First-principles data

DFT-r2SCAN run on Rb2Li14Hf3O14 in Immm finished: formation enthalpy = -2.52 eV atom⁻¹
DFT-r2SCAN run on Zn4YCa in Immm finished: formation enthalpy = -0.37 eV atom⁻¹
DFT-HSE06 run on InHBr2 in I4/mcm finished: formation enthalpy = -0.52 eV atom⁻¹
DFT-r2SCAN run on OsCrSrO6 in P312 finished: formation enthalpy = -2.01 eV atom⁻¹
DFT-r2SCAN run on IrNi2Se4 in Imma finished: formation enthalpy = -0.36 eV atom⁻¹
HSE06+D3(BJ) run on C6H2B2Cl2Se4 in P-1 (remark: doubtful: it includes the strain energy of another functional's geometry) finished: formation enthalpy = -0.09 eV atom⁻¹
PET-OMAD-S (machine-learned potential) run on GaSbSSe3 in P1 finished: formation enthalpy = -0.22 eV atom⁻¹
DFT-r2SCAN run on ReAl2 in Immm finished: formation enthalpy = -0.29 eV atom⁻¹
r²SCAN+D3(BJ)-ATM run on TiNa2Rb2Se4 in C222 finished: formation enthalpy = -1.38 eV atom⁻¹
r²SCAN+rVV10 run on Cu3InO2 in Cmce finished: formation enthalpy = -0.51 eV atom⁻¹
DFT-PBEsol run on Pt2In2Sn in P-3m1 finished: formation enthalpy = -0.43 eV atom⁻¹
DFT-r2SCAN run on Co6Ti2ScLu3 in Cm (remark: doubtful) finished: formation enthalpy = -0.28 eV atom⁻¹
PET-OMat-S (machine-learned potential) run on Mo2Ge3 in I4/mmm finished: formation enthalpy = 0.01 eV atom⁻¹
DFT-PBEsol run on Al4Ru5Ti3 in Pmm2 finished: formation enthalpy = -0.62 eV atom⁻¹
DFT-HSE06 run on NbBa2Na3P4 in Cmc21 finished: formation enthalpy = -0.79 eV atom⁻¹
DFT-r2SCAN run on Ir4TaMg3 in Im-3m finished: formation enthalpy = -0.57 eV atom⁻¹
MS2 run on Nb2SnC MAX phase in P63/mmc finished: formation enthalpy = -0.47 eV atom⁻¹
RPA run on L12 Pt3Lu in Pm-3m, r²SCAN-relaxed geometry finished: formation enthalpy = -1.04 eV atom⁻¹
r²SCAN+SOC run on ZrCu4Al in F-43m finished: formation enthalpy = -0.21 eV atom⁻¹
DFT-r2SCAN run on La3Co4Si4 in Immm finished: formation enthalpy = -0.54 eV atom⁻¹
DFT-r2SCAN run on LaTeI in Pnma finished: formation enthalpy = -1.82 eV atom⁻¹
DFT-r2SCAN run on Sn2Ag2MgSr in P-3m1 finished: formation enthalpy = -0.35 eV atom⁻¹
DFT-HSE06 run on Fe2Ca2P2CN in Imma finished: formation enthalpy = -0.49 eV atom⁻¹
DFT-r2SCAN run on CaRhSiN in P4/nmm finished: formation enthalpy = -1.19 eV atom⁻¹
DFT (LDA) run on MgLiH3 in R3c (remark: doubtful: it includes the strain energy of another functional's geometry) finished: formation enthalpy = -0.40 eV atom⁻¹
DFT-r2SCAN run on Ca2Pt3CuAs4 in P-4m2 finished: formation enthalpy = -0.75 eV atom⁻¹
DFT-r2SCAN run on Al3MnTi2 in P63/mmc finished: formation enthalpy = -0.39 eV atom⁻¹
DFT-r2SCAN run on PbCl2-type ThS2 in Pnma finished: formation enthalpy = -2.30 eV atom⁻¹ [experimental value: formation enthalpy = -626.3 kJ/mol (298 K)]
DFT-r2SCAN run on Sc3HgN in Pm-3m finished: formation enthalpy = -1.24 eV atom⁻¹
DFT-r2SCAN run on AgSrBa2 in P212121 finished: formation enthalpy = -0.14 eV atom⁻¹
TM run on Al3Ir2Ca in P4/mmm finished: formation enthalpy = -0.62 eV atom⁻¹
DFT-r2SCAN run on Fe2ScB2C in I4/mmm finished: formation enthalpy = -0.35 eV atom⁻¹